Calculated properties

Co7Al (Fm-3m), +1.5% uniaxial strain along [001], other dimensions held by DFT (PBEsol) → electronic DOS in a window of about ±0.2 eV centered on the Fermi energy 1.329 states/eV per atom, spin polarization ratio near the Fermi energy -64.74 %, maximum local spin moment 1.527 μB, energy relative to the unstrained structure 2.070 meV per atom, σ (uniaxial, tension positive) 3.940 GPa
Cd3BeSe4 (R3m) by PET-OMat-S (machine-learned potential) → lowest zone-centre optic mode frequency (negative when imaginary) 30.15 cm⁻¹